DFT results

CoGaSn (C2/m); r2SCAN; average Bader volume of Co: 13.8 Å3; average Bader volume of Ga: 15.8 Å3; average Bader volume of Sn: 19.1 Å3
GaZn3Pd4Sr2 (No. 115); r2SCAN; average Bader volume of Sr: 18.6 Å3; average Bader volume of Pd: 23.5 Å3; average Bader volume of Zn: 16.1 Å3; average Bader volume of Ga: 17.4 Å3
Sn3Zr5 (No. 193); r2SCAN; average Bader volume of Zr: 18.5 Å3; average Bader volume of Sn: 30.0 Å3